Calculated properties

* osmium trioxide (OsO3) (space group Pm-3m, cubic): optB88-vdW unit-cell volume 52.78 Å³, number of formula units Z 1
* MgCdIn4Se8 (space group R3m): r2SCAN meta-GGA unit-cell volume (hexagonal axes) 1109 Å³, number of formula units Z 3
* SrCuSi (space group P4/nmm, tetragonal): TPSS unit-cell volume 129.6 Å³, number of formula units Z 2
* HfRuRh2In2 (space group Cmmm, orthorhombic): r2SCAN meta-GGA unit-cell volume 198.2 Å³, number of formula units Z 2
* Pt3In (space group I4/mmm, tetragonal): MACE-MPA-0 (machine-learned potential) unit-cell volume (Z = 4) 266.2 Å³
* Ni2In-type rubidium sulfide: DFT-LDA unit-cell volume 177.2 Å³, number of formula units Z 2
* MnGa2TeS3 (space group P1): r2SCAN meta-GGA unit-cell volume 170.5 Å³, number of atoms in the cell 7, volume per atom 24.35 Å³
* TiVO4 (space group I-4m2, tetragonal): PET-OMat-S (machine-learned potential) unit-cell volume (12 atoms) 139.3 Å³
* CaMgNiH4 (space group P213): r2SCAN+rVV10 unit-cell volume (Z = 4) 296.5 Å³
* pyrite-type rhodium diselenide (space group Pa-3, cubic): AM05 unit-cell volume (12 atoms) 214.3 Å³
* AsS2 (space group C2, monoclinic): SCAN+rVV10 unit-cell volume 561.7 Å³, number of formula units Z 8
* WMoTe3Se (space group Cm, monoclinic): r2SCAN+rVV10 unit-cell volume 293.1 Å³, number of formula units Z 2, volume per atom 24.43 Å³
* zinc-blende indium nitride: r2SCAN meta-GGA unit-cell volume (8 atoms) 125.3 Å³, volume per atom 15.66 Å³
* Sn3SiS8 (space group P-4): r2SCAN meta-GGA unit-cell volume 323.9 Å³, number of atoms in the cell 12
* CsKLi4Se2S (space group C2/m, monoclinic): HSE06 hybrid DFT unit-cell volume (36 atoms) 839.5 Å³
* KCu3S2 (space group C2/m, monoclinic): SCAN unit-cell volume 420.2 Å³, number of formula units Z 4, volume per atom 17.51 Å³
* Hg3Cd5As4Br4 (space group P2/m, monoclinic): r2SCAN+rVV10 unit-cell volume 463.0 Å³, number of formula units Z 1
* Hf2IrGa3 (space group R-3m): PET-OMat-S (machine-learned potential) unit-cell volume (hexagonal axes) 302.5 Å³, number of atoms in the cell 18, volume per atom 16.81 Å³
* HfTa3CN3 (space group Amm2, orthorhombic): SevenNet-l3i5 (machine-learned potential) unit-cell volume (16 atoms) 179.4 Å³
* Pt4Ni2Pd3 (space group Immm, orthorhombic): MACE-MPA-0 (machine-learned potential) unit-cell volume 263.2 Å³, number of atoms in the cell 18
* Y2Pd3ZnSi4 (space group P-4m2, tetragonal): r2SCAN meta-GGA unit-cell volume 170.6 Å³, number of atoms in the cell 10, volume per atom 17.06 Å³
* tetragonal rutile tin dioxide: AM05 unit-cell volume (Z = 2) 74.78 Å³
* Sr2CuAu4Al3 (space group P-4m2, tetragonal): r2SCAN meta-GGA unit-cell volume 210.4 Å³, number of formula units Z 1
* cadmium metavanadate (CdV2O6) (space group Cm, monoclinic): r2SCAN+rVV10 unit-cell volume (18 atoms) 212.9 Å³
* LiCoAl2 (space group P4/mmm, tetragonal): DFT (PBE) unit-cell volume 53.00 Å³, number of atoms in the cell 4
* Mn3FeHg2Al2 (space group Fmmm, orthorhombic): optPBE-vdW unit-cell volume (32 atoms) 490.7 Å³
* TaWRu6 (space group P4/mmm, tetragonal): r2SCAN meta-GGA unit-cell volume (8 atoms) 114.4 Å³, volume per atom 14.30 Å³
* Sr2SI2 (space group C2/m, monoclinic): r2SCAN+D3(BJ) unit-cell volume 369.1 Å³, number of formula units Z 2, volume per atom 36.91 Å³
* CuCdAlTe3 (space group Cm, monoclinic): r2SCAN meta-GGA unit-cell volume (12 atoms) 357.7 Å³
* NaPd3 (space group I4/mmm, tetragonal): PET-OMat-S (machine-learned potential) unit-cell volume (8 atoms) 129.8 Å³, volume per atom 16.22 Å³
* WGeSi (space group Cm, monoclinic): DFT (PBE) unit-cell volume 263.3 Å³, number of formula units Z 6
* TlHgCl3 (space group Pnma, orthorhombic): AM05 (remark: it relaxed far from the starting structure) unit-cell volume (Z = 4) 650.2 Å³, volume per atom 32.51 Å³